Simulation summary

| Formula | Space group | Case | Functional | Remark | Result |
|---|---|---|---|---|---|
| orthorhombic BaP₁₀ | Cmc2₁ | 300 K | DFT-r2SCAN | - | lattice thermal conductivity within one 100 nm grain (a) 4.2 W/(m K); lattice thermal conductivity within one 100 nm grain (b) 0.56 W/(m K); lattice thermal conductivity within one 100 nm grain (c) 1.4 W/(m K) |
| Ta2TeSe2 | P21/m | - | r²SCAN+rVV10 | - | bulk modulus 81 GPa |
| PtAu2O5 | C2/m | - | DFT-r2SCAN | - | density 9.07 g/cm³; energy above competing phases 54 meV/atom; cohesive energy 3.61 eV/atom; states at Fermi level 0.20 per eV per atom |
| tetragonal FePt(100) on top of tetragonal HfO₂(001) | - | - | r²SCAN+rVV10 | - | shortest distance across 1.98 Å; interface dipole -0.587 eV |
| double perovskite Ca₂CoReO₆ | - | - | r²SCAN+U | - | bulk over shear modulus 2.38; longitudinal sound speed 6.25 km/s; transverse sound speed 3.24 km/s; mean sound speed 3.63 km/s; Debye temperature 478 K; minimum lattice thermal conductivity 1.4 W/(m K) |
| SrZnAsO | P-3m1 | - | DFT-r2SCAN | - | bulk over shear modulus 1.99; longitudinal sound speed 4.86 km/s; transverse sound speed 2.66 km/s; mean sound speed 2.97 km/s; Debye temperature 328 K; minimum lattice thermal conductivity 0.78 W/(m K) |
| monoclinic CuBSeS | Cc | H in an interstitial position, Δμ at the growth limit of lowest defect ΔH_f | r²SCAN with HSE06 band edges | - | formation energy with Fermi level in mid gap 1.65 eV |
| cubic ZrNiCuAl | F-43m | - | DFT-r2SCAN | - | electrons per atom (filled shells, Zr 4d) 3.3; band centre from the Fermi level (filled shells, Zr 4d) -2.60 eV; electrons per atom (filled shells, Ni 3d) 8.9; band centre from the Fermi level (filled shells, Ni 3d) -1.95 eV; electrons per atom (filled shells, Cu 3d) 9.7; band centre from the Fermi level (filled shells, Cu 3d) -3.53 eV |
| tetragonal MgCrIr₄Ga₂ | P4/mmm | - | DFT-r2SCAN | - | log moment slope with log volume 0.86; hydrostatic bulk modulus 229 GPa |
| tetragonal NaLi₂Cl₃ | I4/mmm | - | DFT-r2SCAN | - | electron density of states mass 0.45 m_e; effective density of conduction states at 300 K 7.6e+18 per cm³; distance to the next conduction band 2.11 eV; hole mass 2.4 m_e; hole density of states mass 5.8 m_e; effective density of valence states at 300 K 3.5e+20 per cm³ |
| anti-Ruddlesden–Popper Ca₄Bi₂O | - | Tm atom occupying a Ca lattice site, 4c site at fractional coordinates (0, 0.5, 0), growth optimized for forming this defect | r²SCAN+rVV10 with HSE06 band edges | further charges may be stable | formation energy with Fermi level at valence band top (charge +1) -0.65 eV; formation energy with Fermi level at valence band top (charge 0) 0.77 eV |
| trigonal RbErMgCl₆ | P312 | - | DFT-HSE06 | 4f levels left out | computed band gap 6.9 eV |